SevenNet-0 (machine-learned potential) run on trigonal NbMoCN (P3m1, no. 156) finished: cell volume V = 43.48 Å³, number of formula units Z = 1
r2SCAN run on tetragonal Zn2TeS (I-42d, no. 122) finished: unit-cell volume = 379.0 Å³, number of formula units Z = 4
PBE run on monoclinic TaNbMo2 (P2/m, no. 10) finished: unit cell volume = 67.58 Å³, number of formula units Z = 1, volume per atom = 16.89 Å³
r2SCAN run on La2Sc2Ge2H (I4/mmm) finished: cell volume (14 atoms) = 310.5 Å³, volume per atom = 22.18 Å³
r2SCAN+rVV10 run on monoclinic RuIrO5 (P21, no. 4) finished: volume of the conventional unit cell = 311.4 Å³, number of atoms in the cell = 28
PBEsol run on hexagonal TaSi2 finished: unit cell volume = 128.9 Å³, number of atoms in the cell = 9
r2SCAN+rVV10 run on rhombohedral LaYAsSe (R3m, no. 160) finished: cell volume V (hexagonal axes, 12 atoms) = 316.2 Å³
PBEsol run on In3Ga2AlN6 (Cm) finished: unit cell volume (Z = 2) = 314.3 Å³
PBEsol run on rhombohedral FeCoNi3 (R3m, no. 160) finished: unit cell volume (hexagonal axes, 15 atoms) = 157.8 Å³
WC run on tetragonal CGe3 (P-4m2, no. 115) finished: unit cell volume = 67.98 Å³, number of atoms in the cell = 4
r2SCAN run on monoclinic CaHfO3 (C2/m, no. 12) finished: unit cell volume (20 atoms) = 280.8 Å³, volume per atom = 14.04 Å³
r2SCAN run on Cs2SnBrCl3I2 (Amm2) finished: volume of the conventional unit cell (Z = 4) = 1381 Å³
r2SCAN run on monoclinic Y2CuGa3 (Cm, no. 8) (remark: doubtful) finished: cell volume (12 atoms) = 238.4 Å³
HSEsol run on tetragonal TlBi3O4Cl2 (P4/mmm, no. 123) finished: volume of the unit cell = 189.6 Å³, number of formula units Z = 1
PET-OMAD-S (machine-learned potential) run on TiTaZrAl5 (P4/mmm) finished: unit cell volume (8 atoms) = 132.4 Å³
PBEsol run on NaCl-type ZrAs finished: volume of the unit cell (8 atoms) = 159.7 Å³
PET-MAD-S 1.6 (machine-learned potential) run on SnGe3F8 (C2) finished: cell volume = 400.4 Å³, number of atoms in the cell = 24
PBE run on tetragonal InGaAs2 (P4/mmm, no. 123) finished: unit cell volume = 89.69 Å³, number of formula units Z = 1
AM05 run on cubic Pt7Ni (Fm-3m, no. 225) finished: cell volume = 461.9 Å³, number of atoms in the cell = 32, volume per atom = 14.43 Å³
r2SCAN+U run on monoclinic AgHgNiF6 (C2/c, no. 15) finished: cell volume V (36 atoms) = 499.0 Å³
r2SCAN run on AlGaS2Te (Cm) finished: volume of the unit cell (10 atoms) = 250.1 Å³, volume per atom = 25.01 Å³
SevenNet-0+D3(BJ) (machine-learned potential) run on Mg2As2O7 (P-1) finished: cell volume = 265.3 Å³, number of atoms in the cell = 22
r2SCAN run on NaAlSi2O6 jadeite finished: volume of the conventional unit cell = 402.4 Å³, number of atoms in the cell = 40
r2SCAN run on Na5Bi2 (Ibam) finished: unit cell volume = 847.0 Å³, number of atoms in the cell = 28, volume per atom = 30.25 Å³